Computed values

At the HSE06 level, Y3PdAg2 in P-3m1 (remark: doubtful: it includes the strain energy of another functional's geometry) shows a formation energy from the elements of -0.56 eV/atom.
At the r2SCAN level, rock-salt strontium monoselenide in Fm-3m shows a formation energy from the elements of -2.38 eV/atom. As measured, SrSe (Fm-3m) has a formation enthalpy of -395.8 kJ/mol (single crystal, 298.15 K, re-evaluated from original calorimetric data, solution calorimetry).
According to HSE06, ordered AlSiSb0.5P0.5 in Pc (2 + 2 superlattice) has a formation energy from the elements of -0.23 eV/atom.
At the r2SCAN+U level, La3Ni2TaO9 in P2_1/c shows a formation energy from the elements of -3.07 eV/atom.
At the PET-MAD-S 1.6 (machine-learned potential) level, ordered Hf0.75Zr0.25C in P4/mmm shows a formation energy from the elements of -1.10 eV/atom.
At the r2SCAN level, EuZrSe3 in Pnma shows a formation energy from the elements of -1.87 eV/atom.
At the SCAN+rVV10 level, Ba2FeCd in R3m (remark: doubtful: it includes the strain energy of another functional's geometry) shows a formation energy from the elements of 0.16 eV/atom.
At the r2SCAN+U level, orthorhombic CaVO3 in Pnma shows a formation energy from the elements of -2.94 eV/atom.
At the r2SCAN level, Hf2AgAu in Pmma shows a formation energy from the elements of -0.35 eV/atom.
According to revPBE+D3, double perovskite lanthanum magnesium titanate has a formation energy from the elements of -3.27 eV/atom.
According to PBEsol, VMnAl2 in F-43m has a formation energy from the elements of -0.26 eV/atom.
At the LDA level, C4H8N3O4P in P1 (remark: doubtful: it includes the strain energy of another functional's geometry) shows a formation energy from the elements of -0.87 eV/atom.
According to HSE06, CdAgCu in I4mm has a formation energy from the elements of -0.01 eV/atom.
According to r2SCAN, MgPd9In2 in P4/mmm has a formation energy from the elements of -0.47 eV/atom.
At the r2SCAN level, Nb2Mo4Al3C3 in C2/c shows a formation energy from the elements of -0.33 eV/atom.
At the r2SCAN level, CaGaF5 in P2_12_12_1 shows a formation energy from the elements of -3.46 eV/atom.
At the PBE level, RbAg2SbS4 in P3221 shows a formation energy from the elements of -0.39 eV/atom.
According to r2SCAN, Nd2Zn6Ge3 in P-62m has a formation energy from the elements of -0.48 eV/atom.
According to r2SCAN+U+rVV10, Tl3V2Cl9 in Cm has a formation energy from the elements of -1.39 eV/atom.
At the r2SCAN level, LiPaIr in P4/nmm shows a formation energy from the elements of -0.71 eV/atom.
According to HSE06, Ca3Zn2As4 in C2/m has a formation energy from the elements of -0.95 eV/atom.
At the PET-OMAD-S (machine-learned potential) level, MgAg2SnSe4 in I-42m shows a formation energy from the elements of -0.44 eV/atom.
At the r2SCAN level, Y2Ru2Sn2C in C2/m shows a formation energy from the elements of -0.57 eV/atom.
According to r2SCAN, BaGdCuTe3 in Cmcm has a formation energy from the elements of -1.47 eV/atom.
According to r2SCAN, Sc3Ni2IrSn3 in P-62m has a formation energy from the elements of -0.70 eV/atom.
According to r2SCAN, AlGa3N2PAs in Cm has a formation energy from the elements of -0.40 eV/atom.
At the PBEsol level, Hf3SnO8 in Cmmm shows a formation energy from the elements of -2.99 eV/atom.
At the r2SCAN level, SrSnB12 in Fm-3m shows a formation energy from the elements of -0.16 eV/atom.
According to r2SCAN, LaYbSn in I4/mmm has a formation energy from the elements of -0.80 eV/atom.
According to r2SCAN+rVV10, Y2PbAt2 in R-3m has a formation energy from the elements of -1.11 eV/atom.
According to r2SCAN, Ti3TaAl2N2 in P3m1 has a formation energy from the elements of -1.17 eV/atom.
At the r2SCAN level, LiNiN in Pmc2_1 shows a formation energy from the elements of -0.11 eV/atom.